DFT results

tetragonal La<sub>2</sub>Ir<sub>4</sub>Ga<sub>3</sub>Sb (lanthanum iridium gallium antimonide) in P-4m2, No. 115 by r2SCAN meta-GGA => lanthanum 5d density of states at the Fermi energy per eV per lanthanum atom 0.50, lanthanum 4f density of states at the Fermi energy per eV per lanthanum atom 0.078, iridium 5d density of states at the Fermi energy per eV per iridium atom 0.36, gallium 4s density of states at the Fermi energy per eV per gallium atom 0.048, gallium 4p density of states at the Fermi energy per eV per gallium atom 0.24, antimony 5s density of states at the Fermi energy per eV per antimony atom 0.019
Sc2Mg3Zr in P4/mmm by r2SCAN meta-GGA => ratio of absorption cross-section to particle volume for a small sphere suspended in water at wavelengths of 400 to 700 nm 20 μm²/μm³, ratio of absorption cross-section to particle volume for a small sphere suspended in water at wavelengths of 700 to 1350 nm 5.7 μm²/μm³
tetragonal HfMn<sub>2</sub>Al<sub>5</sub> intermetallic in I4/mmm, No. 139 by r2SCAN meta-GGA => average interband dielectric loss factor ε″ over the 800–2500 nm band 34
tetragonal Sr<sub>2</sub>CuO<sub>2</sub>I<sub>2</sub> in I4/mmm, No. 139 by r2SCAN+U+rVV10 => calculated E<sub>gap</sub> 1.02 eV
cubic Hf<sub>2</sub>IrPd intermetallic in Fm-3m, No. 225 by r2SCAN meta-GGA => mean atoms-in-molecules (AIM) charge on Hf 1.69 e, mean atoms-in-molecules (AIM) charge on Ir -2.19 e, mean atoms-in-molecules (AIM) charge on Pd -1.20 e
hexagonal BaAl(BO<sub>3</sub>)F<sub>2</sub> (0001) surface in P-62c, No. 190, outermost layer AlBO<sub>3</sub>, subsurface F, from the bulk band edges by HSE06 hybrid DFT => surface ionization potential 8.96 eV
tetragonal NaAlGe (sodium aluminum germanide) in P4/nmm, No. 129 by r2SCAN meta-GGA => CIE 1976 lightness 72, CIELAB red-green coordinate a* 1, CIELAB b* -10, C*<sub>ab</sub> 10
rhombohedral K<sub>8</sub>Bi<sub>3</sub>Ta<sub>5</sub>O<sub>24</sub> (potassium bismuth tantalum oxide) in R3, No. 146 by HSE06 hybrid DFT => mass density 5.77 g/cm3, energy above the convex hull of competing phases 34 meV/atom
Pd2AuSn2 in P3m1 by WC => electronic density of states near the Fermi level (within about 0.2 eV) 0.330 states/eV per atom
Bi4Te5S in Cm by r2SCAN+rVV10 => shear modulus of elasticity 18.1 GPa, Young's modulus E 45.1 GPa, negative ratio of transverse to axial strain 0.24, mass density 7.44 g/cm3, K 26.8 GPa, universal anisotropy index (5G_V/G<sub>R</sub> + K<sub>V</sub>/K<sub>R</sub> − 6) 1.7
VP (10-10) on top of A15 W (100) by r2SCAN+rVV10 => work of separation 4.21 J/m², closest atomic contact across the interface 2.36 Å, ΔΦ (film relative to the substrate) -0.30 eV
orthorhombic Ag<sub>5</sub>Cu<sub>3</sub> intermetallic in Amm2, No. 38, +1.6% strain applied along the [010] axis by r2SCAN meta-GGA => largest Ag–ligand distance in the first coordination shell 3.109 Å, ⟨ε<sub>⊥</sub>⟩ -0.625 %
L12 ZrRh<sub>3</sub> in Pm-3m, No. 221, +3.6% equibiaxial strain in (111) by DFT-LDA => lowest zone-center optical phonon frequency (negative if imaginary) 113.5 cm-1
Li5SbO5 in C2/m by r2SCAN shifted to the HSE06 gap => direct absorption edge (α = 1 μm⁻¹) 5.66 eV, calculated absorption edge offset above E<sub>g</sub> 0.70 eV, direct absorption edge (α = 10 μm⁻¹) 5.99 eV, absorption coefficient at 589 nm from direct transitions 0.00 per μm, η<sub>max</sub> of an ideal 0.5 μm thick solar cell (direct transitions only) 0.0 %
amorphous SnO<sub>2</sub>-SiO<sub>2</sub>-ZnO (26 mol% SiO<sub>2</sub> and 22 mol% ZnO, balance SnO<sub>2</sub>) by r2SCAN+rVV10 (remark: a learned potential made the glass) => ρ 5.208 g/cm3, elastic modulus 97.492 GPa, average coordination number of the cations 4.977, mean nearest-neighbour bond distance 1.951 Å, energy of formation from the elements -2.034 eV/atom
rhombohedral WS<sub>2</sub>, chlorine at the sulfur position, crystallographic site 3a located at 0, 0, 0.42 by r2SCAN+rVV10 with HSE06 band edges => zero-phonon line for hole capture in charge state 0 1.12 eV, Franck-Condon shift d<sub>FC</sub> for capture of a hole by a center of charge 0 0.16 eV, mean phonon energy ħω for hole capture at q = 0 27 meV, lower-bound Huang-Rhys factor for capture of a hole by the defect with charge 0 5.8, classical nonradiative hole-trapping barrier (defect charge 0 before capture) 1.48 eV, peak photon energy emitted if hole capture by the 0 charge state is radiative 0.96 eV
AgPtSbS3 in P212121 by r2SCAN meta-GGA => energy above the convex hull 11 meV/atom, cohesive energy per atom 3.67 eV/atom, mass density 6.50 g/cm3, ΔE<sub>f</sub> with SOC -0.334 eV/atom
tetragonal Ta<sub>2</sub>Co<sub>2</sub>GaSb (tantalum cobalt gallium antimonide) in I-42d, No. 122, calculated at 600 K by r2SCAN meta-GGA => frequency ω at which the normalized cumulative κ<sub>L</sub> of 100 nm grains reaches 50% 81 cm-1, frequency ω at which the normalized cumulative κ<sub>L</sub> of 100 nm grains reaches 90% 172 cm-1
Ti2Zn5Sn in Pbam by r2SCAN meta-GGA => CIE 1976 lightness 75, CIELAB red-green coordinate a* -1, CIELAB b* 9, C*<sub>ab</sub> 9
Si<sub>2</sub>CN<sub>4</sub> (100) on top of CuInTe<sub>2</sub> (110) by r2SCAN+rVV10 => work of separation 0.729 J/m², closest atomic contact across the interface 2.09 Å, interface dipole potential 0.739 eV
orthorhombic TaNb<sub>2</sub> intermetallic in Cmcm, No. 63 by DFT (PBEsol) => lowest zone-center optical phonon frequency (negative if imaginary) 96.77 cm-1
monoclinic K<sub>2</sub>NpO<sub>2</sub>Cl<sub>4</sub> in C2/m, No. 12 by r2SCAN+rVV10 => energy above the convex hull 0.0 meV/atom, cohesive energy per atom 4.39 eV/atom, mass density 3.79 g/cm3, ΔE<sub>f</sub> with SOC -2.434 eV/atom
YScAu2Si2 in P3m1 by r2SCAN meta-GGA => reflectivity for light of wavelength 450 nm 52 %, reflectivity for light of wavelength 550 nm 56 %, reflectivity for light of wavelength 633 nm 59 %, reflectivity for light of wavelength 650 nm 59 %
Fe3Ir4 in I4/mmm by r2SCAN meta-GGA => calculated E<sub>gap</sub> 0.00 eV